La3AlSe6 (Cmc21) was studied in r2SCAN+rVV10 and r2SCAN, where its average LO phonon energy equals 26 meV. Within r²SCAN, Sr2Sb2O7 (Imma) is found to have an average LO phonon energy of 58 meV. Au3AsS3 (R3c) was studied in r²SCAN, where its average LO phonon energy equals 26 meV. Within r²SCAN, MgIn2N2 (R-3m) is found to have an average LO phonon energy of 64 meV.